When the (101) surface of NiSb2 (Pnnm) is calculated with RPBE, the E_ads of CO (RPBE) is -0.52 eV.